Calculated properties

Task: estimate the r2SCAN+rVV10 result for orthorhombic KMnCl₃ [Pnma, orthorhombic].
Answer: conventional cell volume 473.4 Å³ and number of atoms in the cell 20

Task: estimate the LDA result for Li2GeSSe2 [Cmc21].
Answer: conventional cell volume 515.8 Å³, number of formula units Z 4 and volume per atom 21.49 Å³

Q: What does PBEsol+D3(BJ) give for wurtzite GaP?
A: The conventional cell volume is 80.46 Å³ and the number of formula units Z is 2.

Task: estimate the PBE+D2 result for BSb [P-6m2].
Answer: conventional cell volume (4 atoms) 83.80 Å³ and volume per atom 20.95 Å³